DFT results

Task: estimate the DFT (r2SCAN) result for SrIrGa6 (P4/mmm).
Answer: electron phonon coupling lambda 0.53, three lowest branches share of lambda 31 %, superconducting temperature 1.1 K, superconducting temperature anisotropic 1.1 K, superconducting temperature by McMillan's formula 1.3 K and superconducting temperature by Allen and Dynes formula 1.3 K

Q: What does DFT (r2SCAN) give for Li1 Mn1 Sb1 (P4/nmm) (at 300 K)?
A: The median free path (heat carriers) is 69 nm, the median speed (heat carriers) is 2.0 km/s and the median lifetime (heat carriers) is 28 ps.

Task: estimate the r²SCAN+rVV10 result for Ag2 Se1 Te2 (R-3m).
Answer: density 7.07 g/cm³, energy above competing phases 70 meV/atom, cohesive energy 2.81 eV/atom and states at Fermi level 0.48 per eV per atom

Task: estimate the DFT (r2SCAN) result for the (001) surface of Ag1 Ca1 Y1 Zn1 (P4mm) (top layer a half-occupied layer of Ca, then Zn).
Answer: work function 2.40 eV

Q: What does r²SCAN with HSE06 band edges give for Vac(Ba) in Ba1 N2 O2 Si2 (Pbcn) (remark: further charges may be stable)?
A: The unpaired electrons (charge -1) is 1 and the unpaired electrons (charge -2) is 0.00.

Task: estimate the DFT (r2SCAN) result for calcite-type AlBO3.
Answer: electron Frohlich coupling 2.40, electron polaron binding 266 meV, electron polaron mass 1.6 m_e, hole Frohlich coupling 3.28, hole polaron binding 367 meV and hole polaron mass 4.2 m_e

Task: estimate the DFT (r2SCAN) result for SnSi23O48 (Cmmm).
Answer: shear modulus 214 GPa and Young's modulus 521 GPa

Q: What does DFT (r2SCAN) give for Hf3 Ti1 Zn8 (P3m1)?
A: The mean Bader basin volume (Hf) is 16.6 Å³, the mean Bader basin volume (Ti) is 13.3 Å³ and the mean Bader basin volume (Zn) is 15.8 Å³.

Q: What does DFT (r2SCAN) give for N1 Ru2 Y3 Zn1 (Fd-3m)?
A: The net moment is 0.00 μB per atom.

Q: What does r²SCAN+rVV10 give for Ag1 Nb1 S3 (P-1)?
A: The electron mass (at 8° from a) is 0.19 m_e, the electron mass (along [011]) is 0.59 m_e and the electron mass (at 14° from [01−1]) is 2.2 m_e.

Q: What does r²SCAN+rVV10 with HSE06 band edges give for PbSe(100) [Fm-3m] grown on SnO2(100) [P4_2/mnm]?
A: The valence offset (film less substrate) is 3.59 eV.

Task: estimate the DFT (r2SCAN) result for Cr2 La3 N6 (I4/mmm) (remark: has imaginary modes).
Answer: most imaginary phonon frequency -370 cm-1 and highest phonon frequency 639 cm-1

Task: estimate the r²SCAN+rVV10 result for a-HfO2-Ta2O5 (molar ratio 90.7:9.3) (remark: a learned potential made the glass; this method failed its lab check; its conductivities tend to be low).
Answer: Allen-Feldman thermal conductivity at 300 K 0.814 W/(m K) and thermal diffusivity at 300 K 0.325 mm²/s

Q: What does r²SCAN+rVV10 give for Ba1 Ni1 Pa1 Se4 (P2_1/m)?
A: The volume is 24.5 Å³ per atom.

Task: estimate the r²SCAN with HSE06 band edges result for Vac(Sr) in Ba3 O12 Sr1 W2 Zn2 (R3m) (remark: further charges may be stable).
Answer: transition level above valence band (+4/+2) 0.02 eV, transition level below conduction band (+4/+2) 4.46 eV, transition level above valence band (+2/-2) 0.94 eV and transition level below conduction band (+2/-2) 3.54 eV

Task: estimate the r²SCAN with spin–orbit coupling result for C11H9N5OS (P-1).
Answer: valence spin splitting 0.00 meV, valence spin splitting coefficient α 0.00 eV Å, conduction spin splitting 0.00 meV and conduction spin splitting coefficient α 0.00 eV Å